First-principles data

r²SCAN+rVV10 gives Cs2 Pa1 Se6 Y2 (C2/m) an electron mass (at 2° from the normal to the bc plane) of 1.5 m_e, an electron mass (along b) of 1.7 m_e and an electron mass (at 2° from c) of 2.0 m_e.
r²SCAN+U gives YbCrTeO6 (P-31c) an electron mass (along c) of 20 m_e.